Within DFT-r2SCAN, MgGaAlGe (space group R3m) is found to have a gallium 4s density of states at the Fermi energy per eV per gallium atom of 0.044, a gallium 4p density of states at the Fermi energy per eV per gallium atom of 0.29, an aluminum 3p density of states at the Fermi energy per eV per aluminum atom of 0.080, a germanium 4s density of states at the Fermi energy per eV per germanium atom of 0.012 and a germanium 4p density of states at the Fermi energy per eV per germanium atom of 0.23.
C14H30Cl2N4O8 (space group P1) (at 3 GPa) was studied in r2SCAN+D3(BJ) (remark: doubtful: the cell isn't fully relaxed), where its minimum optical phonon frequency ω_min at the Γ point (imaginary modes negative) equals 44.12 cm-1.
BaCu2Si (space group Cmcm) was studied in DFT-HSE06, where its computed VBM–CBM gap equals 0.0 eV.
A Ge_i center in Ge(SO3)2 (space group P21/c) (in the growth that favours it most) was studied in r2SCAN with HSE06 band edges (remark: further charges may be stable), where its formation energy at the VBM for charge state +2 equals -1.35 eV, its formation energy at the VBM for charge state +1 equals 2.20 eV and its formation energy at the VBM for charge state 0 equals 4.95 eV.
Within DFT-r2SCAN, ZrCuAgAl (space group F-43m) is found to have a ⟨ε2^inter⟩ (800–2500 nm) of 11.
Within DFT-r2SCAN, Pd4Ag3Al (space group I4/mmm) is found to have an average Bader charge of Pd of -0.48 e, an average Bader charge of Ag of 0.06 e and an average Bader charge of Al of 1.72 e.
SrAg(SO4)2 (space group P-1) was studied in DFT-r2SCAN, where its Ag phonon band center equals 130 cm-1, its Sr phonon band center equals 99 cm-1, its S phonon band center equals 661 cm-1 and its O phonon band center equals 494 cm-1.
CaNi2Zn10 (space group Fmmm) was studied in DFT-r2SCAN, where its absorptive part of the interband relative permittivity at 0.5 eV equals 139, its absorptive part of the interband relative permittivity at 0.75 eV equals 77, its absorptive part of the interband relative permittivity at 1 eV equals 42, its absorptive part of the interband relative permittivity at 1.25 eV equals 26, its absorptive part of the interband relative permittivity at 1.5 eV equals 20 and its absorptive part of the interband relative permittivity at 2 eV equals 21.
Within HSE06 + spin-orbit coupling, Ag2ZnSnTe4 (space group I-4) is found to have an intrinsic Seebeck coefficient at 600 K of -296 μV/K and an intrinsic Seebeck coefficient at 900 K of -133 μV/K.
Within DFT-PBEsol, ordered Al0.8Ga0.2N (space group Immm) is found to have a cell volume per atom of 9 Å³/atom.
Within r2SCAN+rVV10, InTiPSe5 (space group C2/m) is found to have a conduction-band effective mass along b of 0.50 m₀, an effective mass mn* for electrons 6° away from the a axis of 10 m₀ and an electron effective mass along a direction 6° from the reciprocal axis c* of 25 m₀.
Li4Ge2F (space group Cmmm) was studied in DFT-r2SCAN, where its Li–F nearest-neighbor distance equals 1.94 Å and its shortest Ge–Ge distance equals 2.53 Å.
Within DFT-r2SCAN, VNiPd2 (space group I4/mmm) is found to have a g(EF) of 0.80 per eV per atom.
Interstitial H in BaHI3O9 (space group P21/c) (in equilibrium with the phases into which the crystal would decompose) was studied in r2SCAN with HSE06 band edges, where its formation energy at the VBM for charge state +1 equals -1.35 eV, its formation energy at the VBM for charge state 0 equals 2.29 eV and its formation energy at the VBM for charge state -1 equals 4.49 eV.
NaY2BiO6 (space group R3) was studied in DFT-r2SCAN, where its electron effective mass equals 0.79 m₀.
Within DFT-HSE06, Ba2BiZnO6 (space group Fm-3m) is found to have a largest absolute integrated magnetization in any O atomic sphere of 0.16 Bohr magnetons.